Calculated properties

* rhombohedral Hg2Zn3Te5 in R3m: Stillinger-Weber (force field) conventional cell volume (hexagonal axes) 911.2 Å³, number of formula units Z 3
* tetragonal Ta3TiV2Pt2 in I4mm: hybrid DFT (HSE06) unit cell volume (16 atoms) 252.5 Å³
* Zr2BTe in P63/mmc: r2SCAN+rVV10 volume of the conventional unit cell 154.3 Å³, number of formula units Z 2
* monoclinic Ta8CoTe in C2/m: r2SCAN+rVV10 volume of the conventional unit cell (40 atoms) 749.6 Å³, volume per atom 18.74 Å³
* monoclinic (C2H8N)2(Br2)Br2 in C2/m: r2SCAN+D4 conventional cell volume 624.0 Å³, number of atoms in the cell 52, volume per atom 12.00 Å³
* trigonal AsNO in P32: DFT (r2SCAN) unit cell volume (9 atoms) 118.1 Å³
* orthorhombic Ni3Sc12N12H2 in Immm: DFT (r2SCAN) volume of the unit cell (Z = 2) 628.7 Å³
* monoclinic KP3O8 in C2/m: TPSS unit cell volume (Z = 2) 309.9 Å³, volume per atom 12.91 Å³
* Ti8Nb3SbO26 in P2/m: DFT (r2SCAN) volume of the conventional unit cell (Z = 2) 970.5 Å³, volume per atom 12.77 Å³
* Cu2InAlTe4 in I-4: HSE06+D3 cell volume 441.6 Å³, number of formula units Z 2
* Zn3PbTe4 in P-43m: DFT (r2SCAN) unit cell volume (8 atoms) 264.2 Å³, volume per atom 33.02 Å³
* Ag4CuCd7In4Se15I in P1: HSEsol conventional cell volume (32 atoms) 880.0 Å³
* tetragonal Ba2Pt3CuSn4 in P-4m2: DFT (r2SCAN) unit cell volume 240.9 Å³, number of atoms in the cell 10
* monoclinic LaY3S6 in P21/m: hybrid DFT (HSE06) cell volume V (20 atoms) 479.0 Å³
* orthorhombic MgScInZn in Pmmm: hybrid DFT (HSE06) unit cell volume 81.20 Å³, number of formula units Z 1
* trigonal Se in P3121: rev-vdW-DF2 cell volume V 75.65 Å³, number of atoms in the cell 3
* HP3-SiS2: hybrid DFT (HSE06) unit cell volume 269.6 Å³, number of atoms in the cell 12, volume per atom 22.47 Å³
* tetragonal MgCuPI in P4/mmm: PET-OMat-S (machine-learned potential) cell volume (Z = 1) 83.37 Å³, volume per atom 20.84 Å³
* trigonal Hg3Zn3Se4Te2 in P3m1: DFT (r2SCAN) volume of the conventional unit cell 336.0 Å³, number of atoms in the cell 12
* tetragonal In in I41/amd: MACE-MPA-0 (machine-learned potential) unit-cell volume 112.8 Å³, number of atoms in the cell 4
* cubic MgSnF6 in Fm-3m: DFT-PBEsol cell volume (32 atoms) 495.0 Å³
* orthorhombic LiZn2Be2AlS6 in Pna21: DFT (r2SCAN) unit-cell volume (48 atoms) 848.6 Å³
* tetragonal PdAg4Zn5 in P4/mmm: DFT (r2SCAN) cell volume V (10 atoms) 151.8 Å³
* monoclinic SbSeI in C2/m: MACE-MPA-0+D3(BJ) (machine-learned potential) volume of the unit cell 376.1 Å³, number of formula units Z 4, volume per atom 31.34 Å³
* tetragonal Sr2MnIn2O6 in I4/mmm: PBE+U unit-cell volume (Z = 2) 323.6 Å³
* PF4Br in P4/nmm: DFT-PBE unit cell volume 232.8 Å³, number of atoms in the cell 12, volume per atom 19.40 Å³
* NaCl-type YSb: DFT (r2SCAN) unit cell volume (8 atoms) 239.7 Å³, volume per atom 29.96 Å³
* Rb2MnCr2Se6 in C2/m: r2SCAN+rVV10 volume of the conventional unit cell (Z = 2) 564.3 Å³
* monoclinic V5C2 in C2/c: OFR2 volume of the conventional unit cell 294.6 Å³, number of atoms in the cell 28
* monoclinic GaAlSSe2 in Cc: OFR2 conventional cell volume (Z = 4) 468.8 Å³, volume per atom 23.44 Å³
* Ba2In2SnN4 in P-1: DFT (r2SCAN) volume of the conventional unit cell 1701 Å³, number of atoms in the cell 72
* orthorhombic Zn4SSe2Te in Amm2: BEEF-vdW cell volume 394.5 Å³, number of formula units Z 2